First-principles data

| formula | space group | method | result |
|---|---|---|---|
| ScRu3Al2 | Cmmm, orthorhombic | DFT-r2SCAN | principal EFG component Vzz at the Sc site 1.97 ×10²¹ V/m²; EFG asymmetry parameter η at the Sc site 0.07; unsigned quadrupole coupling constant (QCC) of Sc 10.5 MHz; highest zero-field quadrupole resonance frequency of the Sc nuclei 2.25 MHz; principal EFG component Vzz at the Al site -0.53 ×10²¹ V/m²; EFG asymmetry parameter η at the Al site 0.72 |
| La3PtBi | Cmcm, orthorhombic | r²SCAN+rVV10 | principal EFG component Vzz at the Bi site -2.73 ×10²¹ V/m²; unsigned quadrupole coupling constant (QCC) of Bi 27.9 MHz; highest zero-field quadrupole resonance frequency of the Bi nuclei 4.61 MHz |
| Pd8InSe2 | Cm, monoclinic | DFT-r2SCAN | principal EFG component Vzz at the In site 11.9 ×10²¹ V/m²; EFG asymmetry parameter η at the In site 0.26; unsigned quadrupole coupling constant (QCC) of In 221 MHz; highest zero-field quadrupole resonance frequency of the In nuclei 36.7 MHz; principal EFG component Vzz at the Se site 4.31 ×10²¹ V/m²; EFG asymmetry parameter η at the Se site 0.64 |
| Sc8O3N5 | R-3m, rhombohedral | DFT-r2SCAN | principal EFG component Vzz at the O site 0.62 ×10²¹ V/m²; EFG asymmetry parameter η at the O site 0.32; unsigned quadrupole coupling constant (QCC) of O 0.383 MHz; highest zero-field quadrupole resonance frequency of the O nuclei 0.113 MHz |
| La6CTe5 | C2/m, monoclinic | r²SCAN+rVV10 | principal EFG component Vzz at the C site 0.32 ×10²¹ V/m²; EFG asymmetry parameter η at the C site 0.09 |
| Hf2ZnC | R-3m, rhombohedral | DFT-r2SCAN | principal EFG component Vzz at the Hf site 13.4 ×10²¹ V/m²; EFG asymmetry parameter η at the Hf site 0.00; unsigned quadrupole coupling constant (QCC) of Hf 1092 MHz; highest zero-field quadrupole resonance frequency of the Hf nuclei 234 MHz; principal EFG component Vzz at the Zn site -9.37 ×10²¹ V/m²; EFG asymmetry parameter η at the Zn site 0.00 |
| yavapaiite-type BaMo(PO4)2 | - | r²SCAN+U | principal EFG component Vzz at the Ba site -12.4 ×10²¹ V/m²; EFG asymmetry parameter η at the Ba site 0.09; unsigned quadrupole coupling constant (QCC) of Ba 71.0 MHz; highest zero-field quadrupole resonance frequency of the Ba nuclei 35.5 MHz; principal EFG component Vzz at the Mo site 14.2 ×10²¹ V/m²; EFG asymmetry parameter η at the Mo site 0.85 |
| Cs2PbCu2Cl6 | C2/m, monoclinic | r²SCAN+rVV10 | principal EFG component Vzz at the Cs site 0.82 ×10²¹ V/m²; EFG asymmetry parameter η at the Cs site 0.73; unsigned quadrupole coupling constant (QCC) of Cs 0.068 MHz; highest zero-field quadrupole resonance frequency of the Cs nuclei 0.014 MHz; principal EFG component Vzz at the Pb site -5.45 ×10²¹ V/m²; EFG asymmetry parameter η at the Pb site 0.51 |
| Zr3Al2 | P42/mnm, tetragonal | DFT-r2SCAN | principal EFG component Vzz at the Al site 1.51 ×10²¹ V/m²; EFG asymmetry parameter η at the Al site 0.16; unsigned quadrupole coupling constant (QCC) of Al 5.37 MHz; highest zero-field quadrupole resonance frequency of the Al nuclei 1.60 MHz |
| NdAlH6 | R-3m, rhombohedral | DFT-r2SCAN | principal EFG component Vzz at the Al site -1.80 ×10²¹ V/m²; EFG asymmetry parameter η at the Al site 0.00; unsigned quadrupole coupling constant (QCC) of Al 6.37 MHz; highest zero-field quadrupole resonance frequency of the Al nuclei 1.91 MHz; principal EFG component Vzz at the H site 0.71 ×10²¹ V/m²; EFG asymmetry parameter η at the H site 0.69 |
| SrPd4Ga8 | I4/mmm, tetragonal | DFT-r2SCAN | principal EFG component Vzz at the Sr site 3.22 ×10²¹ V/m²; EFG asymmetry parameter η at the Sr site 0.00; unsigned quadrupole coupling constant (QCC) of Sr 23.8 MHz; highest zero-field quadrupole resonance frequency of the Sr nuclei 3.96 MHz; principal EFG component Vzz at the Pd site -3.81 ×10²¹ V/m²; EFG asymmetry parameter η at the Pd site 0.33 |
| Mg2RhAg | P4/mmm, tetragonal | DFT-r2SCAN | principal EFG component Vzz at the Ag site -4.59 ×10²¹ V/m²; EFG asymmetry parameter η at the Ag site 0.00 |
| NbVPd | P-1, triclinic | DFT-r2SCAN | principal EFG component Vzz at the Nb site 3.28 ×10²¹ V/m²; EFG asymmetry parameter η at the Nb site 0.83; unsigned quadrupole coupling constant (QCC) of Nb 25.4 MHz; highest zero-field quadrupole resonance frequency of the Nb nuclei 3.98 MHz; principal EFG component Vzz at the V site -1.97 ×10²¹ V/m²; EFG asymmetry parameter η at the V site 0.41 |
| La7Ir5In6Ge3 | P-6 | DFT-r2SCAN | principal EFG component Vzz at the Ge site 8.33 ×10²¹ V/m²; unsigned quadrupole coupling constant (QCC) of Ge 39.5 MHz; highest zero-field quadrupole resonance frequency of the Ge nuclei 6.56 MHz |
| La2AgBi | P4/mmm, tetragonal | r²SCAN+rVV10 | principal EFG component Vzz at the La site 3.43 ×10²¹ V/m²; EFG asymmetry parameter η at the La site 0.44; unsigned quadrupole coupling constant (QCC) of La 17.1 MHz; highest zero-field quadrupole resonance frequency of the La nuclei 3.59 MHz; principal EFG component Vzz at the Ag site -4.83 ×10²¹ V/m²; EFG asymmetry parameter η at the Ag site 0.00 |
| La3GaSb | P21/m, monoclinic | r²SCAN+rVV10 | principal EFG component Vzz at the Ga site -4.14 ×10²¹ V/m²; EFG asymmetry parameter η at the Ga site 0.86; unsigned quadrupole coupling constant (QCC) of Ga 17.1 MHz; highest zero-field quadrupole resonance frequency of the Ga nuclei 9.57 MHz; principal EFG component Vzz at the Sb site -2.94 ×10²¹ V/m²; EFG asymmetry parameter η at the Sb site 0.93 |
| Ba2Zn3 | Cmce, orthorhombic | DFT-r2SCAN | principal EFG component Vzz at the Ba site -10.2 ×10²¹ V/m²; EFG asymmetry parameter η at the Ba site 0.58; unsigned quadrupole coupling constant (QCC) of Ba 58.2 MHz; highest zero-field quadrupole resonance frequency of the Ba nuclei 30.7 MHz |
| ThCd2Pb | P4/mmm, tetragonal | DFT-r2SCAN | principal EFG component Vzz at the Th site 4.80 ×10²¹ V/m²; EFG asymmetry parameter η at the Th site 0.00; unsigned quadrupole coupling constant (QCC) of Th 361 MHz; highest zero-field quadrupole resonance frequency of the Th nuclei 108 MHz; principal EFG component Vzz at the Cd site 7.04 ×10²¹ V/m²; EFG asymmetry parameter η at the Cd site 0.57 |
| YNiGa5 | P4/mmm | DFT-r2SCAN | principal EFG component Vzz at the Y site -0.28 ×10²¹ V/m²; EFG asymmetry parameter η at the Y site 0.00; principal EFG component Vzz at the Ni site -1.12 ×10²¹ V/m²; EFG asymmetry parameter η at the Ni site 0.00; unsigned quadrupole coupling constant (QCC) of Ni 4.40 MHz; highest zero-field quadrupole resonance frequency of the Ni nuclei 2.20 MHz |
| Co2Ni6Ir | C2/m, monoclinic | DFT-r2SCAN | principal EFG component Vzz at the Co site 1.56 ×10²¹ V/m²; EFG asymmetry parameter η at the Co site 0.95; unsigned quadrupole coupling constant (QCC) of Co 15.9 MHz; highest zero-field quadrupole resonance frequency of the Co nuclei 3.07 MHz |
| Ag2PdGeSe4 | I-4, tetragonal | r²SCAN+rVV10 | principal EFG component Vzz at the Ge site -0.26 ×10²¹ V/m²; EFG asymmetry parameter η at the Ge site 0.00; unsigned quadrupole coupling constant (QCC) of Ge 1.24 MHz; highest zero-field quadrupole resonance frequency of the Ge nuclei 0.207 MHz; principal EFG component Vzz at the Se site 23.7 ×10²¹ V/m²; EFG asymmetry parameter η at the Se site 0.33 |
| Bi4Si3O12 | I-43d, cubic | DFT-r2SCAN | principal EFG component Vzz at the O site 6.65 ×10²¹ V/m²; EFG asymmetry parameter η at the O site 0.76; unsigned quadrupole coupling constant (QCC) of O 4.11 MHz; highest zero-field quadrupole resonance frequency of the O nuclei 1.13 MHz |
| FrIn(SeO4)2 | P-3, trigonal | DFT-r2SCAN | principal EFG component Vzz at the Se site -6.17 ×10²¹ V/m²; EFG asymmetry parameter η at the Se site 0.00 |
| CaSbF5 | C2/c | DFT-r2SCAN | principal EFG component Vzz at the Ca site -5.01 ×10²¹ V/m²; EFG asymmetry parameter η at the Ca site 0.83; unsigned quadrupole coupling constant (QCC) of Ca 4.95 MHz; highest zero-field quadrupole resonance frequency of the Ca nuclei 0.981 MHz; principal EFG component Vzz at the Sb site -26.0 ×10²¹ V/m²; EFG asymmetry parameter η at the Sb site 0.66 |
| LiN3 | C2/m, monoclinic | DFT-r2SCAN | principal EFG component Vzz at the Li site 0.04 ×10²¹ V/m²; EFG asymmetry parameter η at the Li site 0.53; unsigned quadrupole coupling constant (QCC) of Li 0.039 MHz; highest zero-field quadrupole resonance frequency of the Li nuclei 0.020 MHz |
| Rb4HI3 | P2/c, monoclinic | r²SCAN+rVV10 | principal EFG component Vzz at the H site 0.011 ×10²¹ V/m²; EFG asymmetry parameter η at the H site 0.13; unsigned quadrupole coupling constant (QCC) of H 0.0008 MHz; highest zero-field quadrupole resonance frequency of the H nuclei 0.0006 MHz |
| Ca2Rh2Cu | Immm | DFT-r2SCAN | principal EFG component Vzz at the Ca site -2.74 ×10²¹ V/m²; EFG asymmetry parameter η at the Ca site 0.61; unsigned quadrupole coupling constant (QCC) of Ca 2.70 MHz; highest zero-field quadrupole resonance frequency of the Ca nuclei 0.557 MHz; principal EFG component Vzz at the Rh site 2.55 ×10²¹ V/m²; EFG asymmetry parameter η at the Rh site 0.95 |
| Fr5CuO2Se | P4/mmm, tetragonal | r²SCAN+rVV10 | principal EFG component Vzz at the Cu site -10.8 ×10²¹ V/m²; EFG asymmetry parameter η at the Cu site 0.00; unsigned quadrupole coupling constant (QCC) of Cu 57.6 MHz; highest zero-field quadrupole resonance frequency of the Cu nuclei 28.8 MHz; principal EFG component Vzz at the O site 5.69 ×10²¹ V/m²; EFG asymmetry parameter η at the O site 0.00 |
| LaIn6Bi | Cmmm | DFT-r2SCAN | principal EFG component Vzz at the La site 4.03 ×10²¹ V/m²; EFG asymmetry parameter η at the La site 0.62; unsigned quadrupole coupling constant (QCC) of La 20.0 MHz; highest zero-field quadrupole resonance frequency of the La nuclei 4.12 MHz; principal EFG component Vzz at the Bi site 35.3 ×10²¹ V/m²; EFG asymmetry parameter η at the Bi site 0.86 |
| C12H12CdI2N2 | C2/c | r²SCAN+rVV10 | principal EFG component Vzz at the I site -22.7 ×10²¹ V/m²; EFG asymmetry parameter η at the I site 0.90; unsigned quadrupole coupling constant (QCC) of I 378 MHz; highest zero-field quadrupole resonance frequency of the I nuclei 102 MHz |
| Nb2V3Mn | R-3m | DFT-r2SCAN | principal EFG component Vzz at the Nb site -3.04 ×10²¹ V/m²; EFG asymmetry parameter η at the Nb site 0.06; unsigned quadrupole coupling constant (QCC) of Nb 23.5 MHz; highest zero-field quadrupole resonance frequency of the Nb nuclei 3.92 MHz; principal EFG component Vzz at the V site -0.70 ×10²¹ V/m²; EFG asymmetry parameter η at the V site 0.38 |
| Ac2MnSbS6 | P21/c, monoclinic | DFT-r2SCAN | principal EFG component Vzz at the Sb site 5.87 ×10²¹ V/m²; EFG asymmetry parameter η at the Sb site 0.42; unsigned quadrupole coupling constant (QCC) of Sb 77.1 MHz; highest zero-field quadrupole resonance frequency of the Sb nuclei 22.4 MHz |